Simulation summary

Crystal  Space group  Case  Method  Remark  Result  experimental value
Li4Pb3Ni3Nb2O16  Cm  -  r2SCAN+U  -  theoretical density 6.46 g/cm³; ΔE vs. competing phases 58 meV per atom  -
Gd2OS2  P21/c  -  r2SCAN and HSE06  -  ε(0) 17.3  -
Zr3IrAu2Al3  No. 189  -  r2SCAN  -  ρλ along the worst axis 53.5 ×10⁻¹⁶ Ω m²  -
Sr2La2CuTi3O12  No. 123  -  r2SCAN+U  -  absolute value of eQV_zz/h at the lanthanum nucleus 9.69 MHz; highest NQR transition frequency for La 2.08 MHz; V_zz(Cu) -8.44 ×10²¹ V/m²; EFG asymmetry parameter η at the Cu site 0.00; absolute value of eQV_zz/h at the copper nucleus 44.9 MHz; highest NQR transition frequency for Cu 22.4 MHz  -
Mg3Rh2In  Cmmm  -  r2SCAN  -  plasma frequency ω_p 4.63 eV; rms band velocity at the Fermi level 5.86 ×10⁵ m/s; figure of merit ρ_0λ 15.0 ×10⁻¹⁶ Ω m²; plasma frequency along the direction where it is lowest 3.38 eV; largest principal plasma frequency 5.28 eV; ρλ along the most favorable axis 11.9 ×10⁻¹⁶ Ω m²  -
Li2VF5  No. 15  -  r2SCAN+U  -  modulus of rigidity (G) 29.9 GPa; Young's modulus 76.9 GPa; Poisson's ratio ν 0.29; theoretical density 3.18 g/cm³; K 58.1 GPa; universal anisotropy factor A_U 0.50  -
Mg4IrPtAl2  No. 187  -  SG4  doubtful: it includes the strain energy of another functional's geometry  formation enthalpy -0.56 eV per atom  -
P63/mmc V2AlC(0001) on P63/mmc WS2(0001)  -  -  r2SCAN+rVV10  -  shortest nearest-neighbor distance across the interface 2.29 angstrom; interface dipole potential 0.54 eV  -
YRhPt2  No. 123  -  r2SCAN  -  average Bader volume of Y 12.2 Å³; average Bader volume of Rh 16.8 Å³; average Bader volume of Pt 19.2 Å³  -
TaCo2Ni  P4/mmm  -  MACE-MPA-0 (machine-learned potential)  -  lowest zone-center optical phonon frequency (negative if imaginary) 142.2 cm-1  -
Sr2Ag7Al12  No. 174  -  r2SCAN  -  plasma frequency ω_p 3.72 eV; rms band velocity at the Fermi level 5.39 ×10⁵ m/s; figure of merit ρ_0λ 20.9 ×10⁻¹⁶ Ω m²; plasma frequency along the direction where it is lowest 3.05 eV; largest principal plasma frequency 4.78 eV; ρλ along the most favorable axis 12.9 ×10⁻¹⁶ Ω m²  -
orthorhombic ScAlN2 (100) [wurtzite (11-20)] covered by trigonal CaI2 (0001)  -  -  r2SCAN+rVV10 with HSE06 band edges  -  E_v(CaI2) - E_v(ScAlN2) -3.10 eV; E_c(CaI2) - E_c(ScAlN2) -3.03 eV  -
Li3VS4  No. 215  -  r2SCAN  -  theoretical E_g 2.18 eV  -
cubic Nd2O3  -  -  r2SCANh  -  theoretical density 6.49 g/cm³  density = 6.515 g/cm³ (cubic)
Pb4ScTa3O13  No. 160  -  r2SCAN  -  theoretical density 8.98 g/cm³  -
Ca3Ag4I10  No. 2  -  r2SCAN  -  net magnetization 0.00 Bohr magnetons per atom  -
HfF4  C2/c  at 300 K  r2SCAN  -  frequency below which phonons contribute 50% of κ_L 49 cm-1; frequency below which phonons contribute 90% of κ_L 156 cm-1  -
CaThB4C2  No. 166  -  r2SCAN  -  theoretical density 5.80 g/cm³; ΔE vs. competing phases 70 meV per atom; cohesion energy 6.45 eV per atom; density of states at the Fermi energy 0.24 per eV per atom  -
SrGa2Sn  No. 62  -  r2SCAN  -  formation enthalpy -0.46 eV per atom  -
Rb2GeB4O9  P21  -  r2SCAN  -  m_e* 0.60 mₑ  -
NaCaP3O9  No. 2  -  r2SCAN  -  modulus of rigidity (G) 30.6 GPa; Young's modulus 78.5 GPa; Poisson's ratio ν 0.28; theoretical density 2.86 g/cm³; K 57.3 GPa; universal anisotropy factor A_U 1.4  density = 2.865 g/cm³ (triclinic, crystalline polyphosphate fibre)
ordered Hf0.5Ti0.5Cr2  No. 216  -  r2SCAN  -  C_abs/V of a small sphere in water (400–700 nm) 9.7 μm²/μm³; C_abs/V of a small sphere in water (700–1350 nm) 2.4 μm²/μm³  -
Sc3AlC4  No. 71  -  r2SCAN  -  mean imaginary part of the interband dielectric function from 800 to 2500 nm 20  -
wurtzite-stannite Cu2HgGeS4  No. 31  -  r2SCANh  -  formation enthalpy -0.41 eV per atom  -